Simulation summary

compound	space group	method	result
monoclinic Na<sub>2</sub>ZnPH	P2<sub>1</sub>/m	r²SCAN	conduction-band effective mass along b 0.35 mₑ; effective mass of electrons at an angle of 13° to the normal of the (100) plane 0.49 mₑ; effective electron mass at 13° to the c direction 1.4 mₑ
monoclinic Rb<sub>4</sub>Zr<sub>3</sub>Te<sub>16</sub>	C2/c	r2SCAN+rVV10	electron m* at 23° relative to [101] 0.63 mₑ; conduction-band effective mass along b 2.5 mₑ; electron m* at 10° relative to [10−1] 2.6 mₑ
SnGeTe2	Pnma	r2SCAN+rVV10	effective mass of electrons along the crystallographic c axis 0.22 mₑ; conduction-band effective mass along b 0.36 mₑ; effective electron mass in the a direction 1.3 mₑ
orthorhombic La<sub>2</sub>Ta<sub>3</sub>O<sub>8</sub>S<sub>2</sub>	Pnnm	r²SCAN	effective electron mass in the a direction 1.8 mₑ; effective mass of electrons along the crystallographic c axis 3.6 mₑ
orthorhombic La<sub>3</sub>ScSe<sub>6</sub>	Cmc2<sub>1</sub>	r2SCAN+rVV10	effective electron mass in the a direction 1.3 mₑ; effective mass of electrons along the crystallographic c axis 1.6 mₑ; conduction-band effective mass along b 13 mₑ
orthorhombic KNa<sub>2</sub>BS<sub>3</sub>	Pmmn	r2SCAN+rVV10	effective electron mass in the a direction 0.75 mₑ; effective mass of electrons along the crystallographic c axis 2.5 mₑ; conduction-band effective mass along b 4.4 mₑ
C9H10	P21/c	r2SCAN+rVV10	effective mass of electrons along the crystallographic c axis 1.5 mₑ; conduction-band effective mass along the bc-plane normal 2.6 mₑ; conduction-band effective mass along b 5.8 mₑ
orthorhombic Cr<sub>2</sub>O<sub>3</sub>	Pbcn	r2SCAN+U	effective electron mass in the a direction 2.0 mₑ; conduction-band effective mass along b 3.7 mₑ; effective mass of electrons along the crystallographic c axis 18 mₑ
LaCmV2O8	I-4m2	r²SCAN	effective mass of conduction electrons within the a–b plane 1.3 mₑ; effective mass of electrons along the crystallographic c axis 1.0 mₑ
Cs3NaV2Cl9	C2/m	r2SCAN+U+rVV10	electron m* at 18° relative to [101] 9.8 mₑ
monoclinic C<sub>8</sub>H<sub>14</sub>O<sub>5</sub>	P2<sub>1</sub>	r2SCAN+rVV10	electron m* at 5° relative to [10−1] 1.0 mₑ; conduction-band effective mass along b 2.5 mₑ; electron m* at 25° relative to [101] 4.7 mₑ
monoclinic KEuPSe<sub>4</sub>	P2<sub>1</sub>/m	r2SCAN+rVV10	conduction-band effective mass along b 0.72 mₑ; electron m* at 11° relative to [10−1] 1.2 mₑ; electron m* at 5° relative to [101] 2.1 mₑ
trigonal ordered Hg<sub>0.2</sub>Cd<sub>0.8</sub>Se	P3m1	r2SCAN+rVV10	effective mass of conduction electrons within the a–b plane 0.068 mₑ; effective mass of electrons along the crystallographic c axis 0.10 mₑ
tetragonal K<sub>2</sub>PbP<sub>4</sub>O<sub>12</sub>	I-4	r²SCAN	effective mass of conduction electrons within the a–b plane 3.7 mₑ; effective mass of electrons along the crystallographic c axis 2.2 mₑ
monoclinic Cs<sub>2</sub>RbPaSe<sub>4</sub>	P2/m	r2SCAN+rVV10	conduction-band effective mass along b 2.7 mₑ; m<sub>e</sub>* along [101] 23 mₑ
PaAmO4	P4/mmm	r²SCAN	effective mass of conduction electrons within the a–b plane 1.5 mₑ; effective mass of electrons along the crystallographic c axis 1.4 mₑ
tetragonal ordered ZnSn<sub>0.5</sub>Ge<sub>0.5</sub>As<sub>2</sub>	I-4	r²SCAN	effective mass of conduction electrons within the a–b plane 0.041 mₑ; effective mass of electrons along the crystallographic c axis 0.043 mₑ
monoclinic Ag<sub>2</sub>MnFe<sub>2</sub>(PO<sub>4</sub>)<sub>3</sub>	C2/c	r2SCAN+U	conduction-band effective mass along b 5.6 mₑ; effective mass of electrons along the crystallographic c axis 20 mₑ
Au2GaAlSe4	I-4	r2SCAN+rVV10	effective mass of conduction electrons within the a–b plane 0.069 mₑ; effective mass of electrons along the crystallographic c axis 0.039 mₑ
LiNO3	R-3c	r²SCAN	effective mass of conduction electrons within the a–b plane 3.2 mₑ; effective mass of electrons along the crystallographic c axis 12 mₑ
orthorhombic CeAc<sub>2</sub>N<sub>3</sub>	Cmc2<sub>1</sub>	r²SCAN	effective mass of electrons along the crystallographic c axis 0.61 mₑ; effective electron mass in the a direction 0.88 mₑ; conduction-band effective mass along b 1.4 mₑ
monoclinic K<sub>2</sub>LiNpSe<sub>4</sub>	P2/m	r2SCAN+rVV10	conduction-band effective mass along b 2.2 mₑ; electron m* at 9° relative to [10−1] 43 mₑ
C17H10F5FeNO	P21	r2SCAN+rVV10	conduction-band effective mass along b 1.9 mₑ
RuMo2Te4	P1	r2SCAN+rVV10	electron m* at 13° relative to [1−11] 1.2 mₑ; electron m* at 14° relative to [10−1] 1.8 mₑ; electron m* at 13° relative to [111] 3.5 mₑ
orthorhombic CsBaAs	Pnma	r2SCAN+rVV10	effective mass of electrons along the crystallographic c axis 0.44 mₑ; effective electron mass in the a direction 0.57 mₑ; conduction-band effective mass along b 0.66 mₑ
monoclinic TiTeO<sub>3</sub>F<sub>2</sub>	P2<sub>1</sub>/m	r2SCAN+rVV10	conduction-band effective mass along b 1.6 mₑ
C10H6Cl2N2O2	P21/c	r2SCAN+rVV10	electron m* at 12° relative to [10−1] 0.73 mₑ; conduction-band effective mass along b 2.6 mₑ; effective mass of electrons at an angle of 31° to the normal of the (100) plane 16 mₑ
triclinic Cs<sub>13</sub>Nb<sub>2</sub>In<sub>6</sub>As<sub>10</sub>	P-1	r2SCAN+rVV10	effective electron mass at 3° to the c direction 3.6 mₑ; m<sub>e</sub>* at 8° from a 7.0 mₑ; electron effective mass m* along a direction tilted 6° from the reciprocal axis b* 11 mₑ
low-BaSi<sub>2</sub>O<sub>5</sub>	-	r²SCAN	effective electron mass in the a direction 0.47 mₑ; effective mass of electrons along the crystallographic c axis 0.51 mₑ; conduction-band effective mass along b 0.53 mₑ
K2CoSi3O8	P1	r2SCAN+U	electron m* at 11° relative to [11−1] 0.48 mₑ; effective mass of electrons at an angle of 20° to the normal of the (100) plane 0.49 mₑ; electron m* at 19° relative to [011] 0.50 mₑ
Hf(P2S6)2	I41/a	r²SCAN	effective mass of conduction electrons within the a–b plane 5.3 mₑ; effective mass of electrons along the crystallographic c axis 1.2 mₑ
BaIn2P2	P21/m	r2SCAN+rVV10	conduction-band effective mass along b 0.13 mₑ; effective electron mass in the a direction 0.31 mₑ; electron effective mass perpendicular to the ab plane 10 mₑ